DFT results

With MACE-MPA-0 (machine-learned potential), we obtain for HfAlSe in P4/nmm (remark: without LO-TO splitting) a highest zone-center phonon of 313 cm⁻¹.
Calculations on ScGeTe3 in P-31m (at the lattice parameters of ScSiTe3) with r2SCAN+D3(BJ) (remark: without LO-TO splitting) yield a highest zone-center phonon of 300 cm⁻¹.
Calculations on Pd2In3 in P-3m1 (-2.4% biaxial strain in the (0001) plane, other dimensions held) with PET-OMat-S (machine-learned potential) (remark: without LO-TO splitting) yield a highest zone-center phonon of 177 cm⁻¹.
Calculations on ordered Mg0.6Zn0.4S0.2Te0.8 in Cm with DFT-PBEsol (remark: without LO-TO splitting) yield a highest zone-center phonon of 323 cm⁻¹.
With DFT-r2SCAN, we obtain for Al7BN8 in Cm (remark: without LO-TO splitting) a highest zone-center phonon of 823 cm⁻¹.
Calculations on In3BN2P2 in P-4m2 (biaxially strained by +0.75% in the (001) plane) with PET-OMAD-S (machine-learned potential) (remark: without LO-TO splitting) yield a highest zone-center phonon of 630 cm⁻¹.
Calculations on SrMg3SnN4 in Cm (+2.25% biaxial strain in (001), no Poisson relaxation) with SevenNet-0 (machine-learned potential) (remark: without LO-TO splitting) yield a highest zone-center phonon of 597 cm⁻¹.
With DFT-r2SCAN, we obtain for TiAu4 in I4/m (remark: without LO-TO splitting) a highest zone-center phonon of 205 cm⁻¹.
With PET-OMat-S (machine-learned potential), we obtain for CaLiBi in P4/nmm (remark: without LO-TO splitting) a highest zone-center phonon of 346 cm⁻¹.
With DFT-r2SCAN, we obtain for In4GaP2Sb3 in R3m (+2.4% biaxial strain in the (0001) plane, other dimensions held) (remark: without LO-TO splitting) a highest zone-center phonon of 298 cm⁻¹.
With PET-OMAD-S (machine-learned potential), we obtain for ScSn2NbO6 in Amm2 (remark: without LO-TO splitting) a highest zone-center phonon of 718 cm⁻¹.
With HISS, we obtain for dicobalt nitride in Pnnm (remark: doubtful: it relaxed to a cell whose proportions differ from the given one's by over 8%; without LO-TO splitting) a highest zone-center phonon of 635 cm⁻¹.
With DFT-PBEsol, we obtain for ordered In0.6Ga0.4N in Imm2 (remark: without LO-TO splitting) a highest zone-center phonon of 643 cm⁻¹.
Calculations on Li2RbPS4 in I-42m with DFT-r2SCAN (remark: without LO-TO splitting) yield a highest zone-center phonon of 538 cm⁻¹.
With HSEsol, we obtain for YVO3 in Pnma (remark: without LO-TO splitting) a highest zone-center phonon of 716 cm⁻¹.
Calculations on Cu2In3Au2 in C2/m with DFT-PBEsol (remark: without LO-TO splitting) yield a highest zone-center phonon of 195 cm⁻¹.
With DFT-r2SCAN, we obtain for Ga4NP2As in I-42m (remark: without LO-TO splitting) a highest zone-center phonon of 545 cm⁻¹.
Calculations on Ba2MnTeO6 in Fm-3m with r2SCAN+U (remark: without LO-TO splitting) yield a highest zone-center phonon of 663 cm⁻¹.
With DFT-PBEsol, we obtain for HfTaB4 in Immm (remark: without LO-TO splitting) a highest zone-center phonon of 821 cm⁻¹.
Calculations on Sr2BiNiO6 in I4/m with PBEsol+U (remark: without LO-TO splitting) yield a highest zone-center phonon of 582 cm⁻¹.
With SevenNet-0 (machine-learned potential), we obtain for ordered K1.5Na0.5S in P-4m2 (remark: without LO-TO splitting) a highest zone-center phonon of 184 cm⁻¹.
Calculations on CaHPO3·H2O in P2_1/c with r2SCAN+rVV10 (remark: without LO-TO splitting) yield a highest zone-center phonon of 3448 cm⁻¹.
With DFT-r2SCAN, we obtain for tungstic oxide in P-42_1m (biaxially strained by -2.25% in the (100) plane) (remark: without LO-TO splitting) a highest zone-center phonon of 1051 cm⁻¹.
With DFT-PBEsol, we obtain for V8CrRe in C2/m (remark: without LO-TO splitting) a highest zone-center phonon of 304 cm⁻¹.
With DFT-r2SCAN, we obtain for ordered In0.5Ga0.25Al0.25Sb in Cm (remark: without LO-TO splitting) a highest zone-center phonon of 305 cm⁻¹.
With DFT-r2SCAN, we obtain for Cd3Mg3S2Se4 in P-3m1 (remark: without LO-TO splitting) a highest zone-center phonon of 325 cm⁻¹.
With DFT-r2SCAN, we obtain for Cs2AgAs in Cmcm (biaxially strained by +1.5% in the (001) plane) (remark: without LO-TO splitting) a highest zone-center phonon of 211 cm⁻¹.
Calculations on ordered MgHf0.5Ti0.5O3 in R3 (uniaxially strained by +0.75% along [0001]) with DFT-PBEsol (remark: without LO-TO splitting) yield a highest zone-center phonon of 758 cm⁻¹.
Calculations on Co2NiAl in P4/mmm with DFT (LDA) (remark: without LO-TO splitting) yield a highest zone-center phonon of 366 cm⁻¹.
Calculations on Cd2HgSeTe2 in Cm (+3.38% shear strain between [001] and [010]) with Stillinger-Weber (force field) (remark: without LO-TO splitting) yield a highest zone-center phonon of 233 cm⁻¹.
Calculations on Ga2NP in R3m with DFT-PBEsol (remark: without LO-TO splitting) yield a highest zone-center phonon of 618 cm⁻¹.
With DFT-HSE06, we obtain for Tl2HgSiSe4 in I-42m (remark: without LO-TO splitting) a highest zone-center phonon of 408 cm⁻¹.